Calculated properties

ReSi on Si(111), with La segregated at the interface; r²SCAN with HSE06 band edges (remark: this method failed its lab check); electron Schottky barrier 0.35 eV; hole Schottky barrier 0.77 eV
Mg2Y on β-Ga2O3(001); r²SCAN with HSE06 band edges (remark: this method failed its lab check); electron Schottky barrier -0.15 eV; hole Schottky barrier 4.34 eV
α-CaF2(110) covered by hexagonal Nb2AlC(0001); r²SCAN+rVV10 with HSE06 band edges (remark: this method failed a lab check: a barrier's change between two metals on one substrate); electron Schottky barrier 2.88 eV; hole Schottky barrier 6.62 eV
amorphous NbTaO5 in contact with Si; r²SCAN with hybrid band edges (remark: a learned potential made the glass; this method failed its lab check); conduction band offset (NbTaO5 relative to Si) 0.325 eV; valence band offset (hole barrier) 3.646 eV
NiGa on AlN(0001); r²SCAN with HSE06 band edges (remark: this method failed its lab check); electron Schottky barrier 2.74 eV; hole Schottky barrier 2.86 eV
Fm-3m Pt(100) on Pa-3 RuTe2(100); r²SCAN+rVV10 with HSE06 band edges (remark: this method failed a lab check: a barrier's change between two metals on one substrate); electron Schottky barrier -0.287 eV; hole Schottky barrier 0.987 eV
I41md NbP(001) on P42/mnm ZnF2(100); r²SCAN+rVV10 with HSE06 band edges (remark: this method failed a lab check: a barrier's change between two metals on one substrate); electron Schottky barrier 1.91 eV; hole Schottky barrier 4.25 eV
Ga(010)/ML phosphorene; r²SCAN+rVV10 with HSE06 band edges (remark: the sheet didn't stay whole; this method failed a lab check: a barrier's change between two contacts, against spectra); electron Schottky barrier 0.692 eV; hole Schottky barrier 0.825 eV
tetragonal PbTiO3(100) covered by cubic LaZn(110); r²SCAN+rVV10 with HSE06 band edges (remark: this method failed a lab check: a barrier's change between two metals on one substrate); electron Schottky barrier 0.21 eV; hole Schottky barrier 2.65 eV
ScRu on CdTe(001); r²SCAN with HSE06 band edges (remark: this method failed its lab check); electron Schottky barrier 0.21 eV; hole Schottky barrier 1.04 eV
Be on GaP(001); r²SCAN with HSE06 band edges (remark: this method failed a lab check: a barrier's change between two contacts on one III–V crystal; this method failed a lab check: a barrier's change between two nitrides or other such compounds on Si or Ge); electron Schottky barrier 0.980 eV; hole Schottky barrier 1.25 eV
Cu(111)/ML WSi2N4; r²SCAN+rVV10 with HSE06 band edges (remark: this method failed a lab check: a barrier's change between two contacts, against spectra); electron Schottky barrier 1.26 eV; hole Schottky barrier 1.44 eV
Re(0001)/CaF2(111) interface; r²SCAN+rVV10 with HSE06 band edges; electron Schottky barrier 3.71 eV
tetragonal AgAlSe2(110) covered by tetragonal TaP(001); r²SCAN+rVV10 with HSE06 band edges (remark: this method failed a lab check: a barrier's change between two metals on one substrate); electron Schottky barrier 0.848 eV; hole Schottky barrier 1.46 eV
PtSn2 on 6H-SiC(000-1); r²SCAN with HSE06 band edges (remark: this method failed its lab check); electron Schottky barrier 1.27 eV; hole Schottky barrier 1.64 eV
NbRh on 3C-SiC(001); r²SCAN with HSE06 band edges (remark: this method failed its lab check); electron Schottky barrier 0.72 eV; hole Schottky barrier 1.50 eV